Computed values

AuCsCl2 in Cccm / r2SCAN+rVV10 / net magnetic moment per formula unit: 0.00 μB
Rh6ThAs4 in P-6m2 / GGA-PBEsol / total spin moment per formula unit: 0.00 μB
half-Heusler YAuSn in F-43m / r²SCAN / total magnetic moment per formula unit: 0.00 μB
TiWHf2O8 in C222 / optPBE-vdW (remark: another spin order may be lower) / magnetic moment per formula unit: 1.57 μB
ThAs2O7 in C2/c / GGA-PBE / magnetic moment per formula unit: 0.00 μB
antifluorite Rb2Te / r2SCAN+rVV10 / net moment: 0.00 μB/formula unit
Ag7Ir in Fm-3m / r²SCAN / net moment: 0.00 μB/formula unit
Sc8Fe2Pt in C2/m / r²SCAN / net moment: 0.00 μB per formula unit
Eu2SiO4 in P2_1/c / r²SCAN / net moment: 14.0 μB per formula unit
DyTi2Ga4 in I4/mmm / r²SCAN (remark: 4f moments left out) / total magnetic moment: 0.00 μB per formula unit
GaFe8 in I4/mmm / r²SCAN / magnetic moment per formula unit: 20.85 μB
CrBiCa2O6 in Cmc2_1 / r2SCAN+rVV10 (remark: the magnetic order is undecided) / net moment: 1.0 μB per formula unit
Mn2FeCSi in P4/mmm / TPSS (remark: another spin order may be lower) / total spin moment: 2.31 μB/formula unit
EuLi2 in Fd-3m / GGA-PBEsol (remark: another spin order may be lower) / total magnetic moment: 7.66 μB per formula unit
V5Na3O14 in P31m / r²SCAN / net magnetic moment per formula unit: 0.00 μB
MnHgCu3SbO6 in C2 / r2SCAN+U (remark: the magnetic order is undecided) / net magnetic moment: 0.00 μB/formula unit
Ca2PdH4 in I4mm / r²SCAN / net magnetic moment per formula unit: 0.00 μB
Ti8Sc2CuN8 in C2 / r²SCAN / net moment: 0.00 μB per formula unit
TcCs2Cl6 in Fm-3m / r²SCAN / net moment: 0.00 μB per formula unit
FeMn4C2 in C2 / r²SCAN / total magnetic moment: 3.52 μB per formula unit
TiLa15Ba8O32 in C2/m / r²SCAN (remark: the magnetic order is undecided) / magnetic moment: 1.00 μB per formula unit
Chevrel phase Mo6EuS8 / GGA-PBE / magnetic moment: 6.48 μB per formula unit
V3O3F2 in C2/c / r2SCAN+U / magnetic moment per formula unit: 2.0 μB
Mn2HgO4 in I4_1/amd / r²SCAN / net magnetic moment: 0.00 μB/formula unit
FeBaON in P3_1 / r2SCAN+rVV10 / total spin moment: 0.00 μB per formula unit
Be3CdPo4 in I-42m / r2SCAN+rVV10 / total spin moment: 0.00 μB per formula unit
CrCo2Si in Fm-3m / GGA-PBEsol / total spin moment: 4.0 μB per formula unit
Zn2SeBr2 in P-4m2 / HSE06+D3 / total magnetic moment: 0.00 μB/formula unit
VNbTa2S8 in Pmm2 / HSE03 (remark: another spin order may be lower) / magnetic moment: 1.73 μB/formula unit
MnAuCuGeSe4 in I-4 / r²SCAN (remark: another spin order may be lower) / magnetic moment per formula unit: 4.99 μB
Ni5Sc8Si7 in Amm2 / GGA-PBE / magnetic moment per formula unit: 0.00 μB
AuK2I in P2_1/m / r2SCAN+rVV10 / total spin moment per formula unit: 0.00 μB